Computed values

At the r²SCAN level, Zr3W2GaC4 in P63/mmc shows a cell volume (20 atoms) of 261.2 Å³ and a volume per atom of 13.06 Å³.